Calculated properties

Rb5OsO6 in C2/m was studied in r2SCAN shifted to the HSE06 gap, where its refractive index at long wavelengths equals 2.25, its electronic permittivity equals 5.08, its refractive index at 589 nm equals 1.74, its birefringence at long wavelengths equals 0.231, its birefringence at 589 nm equals 0.413 and its onset of direct absorption at 1 per μm equals 1.39 eV.
Within r2SCAN with HSE06 band edges, the oxygen self-interstitial in monoclinic Sr2SiO4 (remark: further charges may be stable) is found to have a transition level above valence band (+1/0) of 0.93 eV, a transition level below conduction band (+1/0) of 5.41 eV, a transition level above valence band (0/-1) of 2.82 eV, a transition level below conduction band (0/-1) of 3.52 eV, a transition level above valence band (-1/-2) of 2.94 eV and a transition level below conduction band (-1/-2) of 3.40 eV.
Ni on Mg's site in Ag2MgSiS4 in I-4 was studied in r2SCAN with HSE06 band edges (remark: further charges may be stable), where its zero phonon line (hole capture at charge -1) equals 2.01 eV, its relaxation energy (hole capture at charge -1) equals 0.22 eV, its mean phonon energy (hole capture at charge -1) equals 39 meV, its lower bound on the Huang Rhys factor (hole capture at charge -1) equals 5.7, its classical barrier to nonradiative capture (hole capture at charge -1) equals 3.55 eV and its emission peak if radiative (hole capture at charge -1) equals 1.78 eV.
In the lab, SiAs (C2/m) shows a density of 3.76 g/cm³. Within r2SCAN+rVV10, SiAs in Cmc2_1 is found to have a shear modulus of 22.5 GPa, a Young's modulus of 55.2 GPa, a Poisson ratio of 0.22, a density of 3.72 g/cm³, a hydrostatic bulk modulus of 24.1 GPa and a universal anisotropy index of 4.1.
Within r2SCAN+rVV10, BaCeCl6 in C2/m is found to have a volume of 30.4 Å³ per atom.
Within r2SCAN+rVV10, Pr3RuI3 in P2_1/m is found to have an electrons per atom (filled shells, Pr 5d) of 2.1, a band centre from the Fermi level (filled shells, Pr 5d) of -2.50 eV, an electrons per atom (filled shells, Ru 4d) of 7.5, a band centre from the Fermi level (filled shells, Ru 4d) of -1.96 eV, an electrons per atom (filled shells, I 5p) of 5.3 and a band centre from the Fermi level (filled shells, I 5p) of -4.45 eV.
CaZn2GaAl in Imm2 was studied in r²SCAN, where its nearest neighbours (Zn–Ga) equals 2.47 Å, its nearest neighbours (Zn–Al) equals 2.57 Å, its nearest neighbours (Zn–Zn) equals 2.57 Å and its nearest neighbours (Ca–Ga) equals 3.16 Å.
Within r2SCAN+rVV10, Rb3PaSe8 in I-42m is found to have a hole mass (in the ab plane) of 1.4 m_e and a hole mass (along c) of 1.1 m_e.
TaW3Mo4 in Pmmm (-0.75% biaxial strain in the (100) plane) was studied in r²SCAN, where its longest distance from W to its first shell of neighbours equals 2.747 Å and its strain normal to the (100) plane equals 0.472 %.
Within HSE06, Ce3AmZr4O14 in R-3m is found to have a calculated band gap of 2.49 eV.
Li on Zn's site in ZnSO4 in Pnma (in the growth that favours it most) was studied in r2SCAN with HSE06 band edges (remark: further charges may be stable; By its imaginary polar vibration the perfect crystal would distort at 0 K, and these numbers are for the undistorted form), where its formation energy with Fermi level in mid gap equals -0.67 eV.
Within r²SCAN, Ca2Pd3As2 in C2/m is found to have a mean Bader basin volume (Ca) of 13.4 Å³, a mean Bader basin volume (Pd) of 21.1 Å³ and a mean Bader basin volume (As) of 22.2 Å³.
A lithium-for-strontium substitution in Sr2InTaO6 in C2/m was studied in r2SCAN with HSE06 band edges, where its zero phonon line (electron capture at charge 0) equals 4.67 eV, its relaxation energy (electron capture at charge 0) equals 1.24 eV, its mean phonon energy (electron capture at charge 0) equals 49 meV, its lower bound on the Huang Rhys factor (electron capture at charge 0) equals 25.3, its classical barrier to nonradiative capture (electron capture at charge 0) equals 2.38 eV and its emission peak if radiative (electron capture at charge 0) equals 3.43 eV.
Bi on Ga's site in Ca2BiGaO6 in P21/c (in equilibrium with the phases into which the crystal would decompose) was studied in r2SCAN with HSE06 band edges (remark: further charges may be stable), where its formation energy with Fermi level at valence band top (charge +2) equals -3.31 eV and its formation energy with Fermi level at valence band top (charge 0) equals 1.66 eV.
NiAu3 in P4/mmm was studied in r²SCAN, where its elastic constant (C11) equals 184 GPa, its elastic constant (C12) equals 143 GPa, its elastic constant (C13) equals 156 GPa, its elastic constant (C33) equals 178 GPa, its elastic constant (C44) equals 60.8 GPa and its elastic constant (C66) equals 53.8 GPa.
Within PBEsol, Cs2Ac2SeS3 in Pm (+0.8% uniaxial strain along [100]) (remark: without LO-TO splitting) is found to have a top optical phonon of 227 cm⁻¹.
Within MACE-MPA-0 (machine-learned potential), CaB2TiO6 in R-3c is found to have a shear modulus (Hill average) of 49.68 GPa, a Young's modulus (Hill average) of 130.5 GPa, an elastic constant C11 of 251.6 GPa, an elastic constant C12 of 79.28 GPa, an elastic constant C13 of 65.19 GPa and an elastic constant C33 of 157.1 GPa.
Within vdW-DF2, L12 Pd3Sn in Pm-3m (+1.2% biaxial strain in the (001) plane) is found to have a lowest optical phonon at the zone centre (negative if imaginary) of 70.22 cm⁻¹.
Within r²SCAN, NaGaH4 in Cmcm is found to have an elastic constant (C11) of 31.8 GPa, an elastic constant (C12) of 7.6 GPa, an elastic constant (C13) of 2.9 GPa, an elastic constant (C22) of 33.5 GPa, an elastic constant (C23) of 8.3 GPa and an elastic constant (C33) of 38.7 GPa.
Within r²SCAN, RhCu4Zn in C2/m is found to have a reflectance (450 nm) of 61 %, a reflectance (550 nm) of 64 %, a reflectance (633 nm) of 64 % and a reflectance (650 nm) of 63 %.
NaBa4Am3O12 in Im-3m was studied in HSE06, where its calculated band gap equals 3.22 eV.
Within HSE06, the (11-20) surface of Ca4La in R-3m (3.8 Å film) is found to have a work function of 2.86 eV.
Ba2IrPtSn4 in Amm2 was studied in r²SCAN, where its interband ε2 (3 eV) equals 12 and its interband ε2 (5 eV) equals 7.7.
Ti2NiIr in Fmmm was studied in r²SCAN, where its interband ε2 (0.5 eV) equals 52, its interband ε2 (0.75 eV) equals 33, its interband ε2 (1 eV) equals 33, its interband ε2 (1.25 eV) equals 28, its interband ε2 (1.5 eV) equals 23 and its interband ε2 (2 eV) equals 16.
Within r2SCAN with HSE06 band edges, O on N's site in YWN3 in P21/m (site 2e at 0.07 0.25 0.65, in equilibrium with the phases into which the crystal would decompose) (remark: further charges may be stable) is found to have a formation energy with Fermi level in mid gap of -0.04 eV.
Cm2Tc2O7 in Fd-3m was studied in r²SCAN, where its sizes of spin moments (with spin-orbit coupling, Cm) equals 6.11 μB and its sizes of spin moments (with spin-orbit coupling, Tc) equals 1.70 μB.
Within HSE06, Li4GeO4 in Cmcm is found to have a calculated least direct gap of 6.19 eV and a calculated band gap with spin-orbit coupling of 6.19 eV.
BaMn2P2 in I4/mmm was studied in PBE+D3, where its bulk modulus equals 93 GPa.
Ba(BF4)(PF6) in P-62m was studied in r²SCAN, where its electrons per atom (filled shells, Ba 5p) equals 6.0, its band centre from the valence band top (filled shells, Ba 5p) equals -8.35 eV, its electrons per atom (filled shells, B 2p) equals 0.8, its band centre from the valence band top (filled shells, B 2p) equals -4.08 eV, its electrons per atom (filled shells, P 3p) equals 0.8 and its band centre from the valence band top (filled shells, P 3p) equals -5.36 eV.
Within r²SCAN, Ag2HgSiS2Te2 in Aem2 is found to have an energy of formation of -0.26 eV per atom.
Ti3TaIn2 in P-3m1 was studied in PBEsol+SOC, where its density of states within about 0.2 eV of the Fermi level equals 0.770 states/eV per atom.
Within r2SCAN with spin–orbit coupling, PbTiO4 in I4_1md is found to have a undoped carriers of each sign (900 K) of 1.1e+16 per cm³.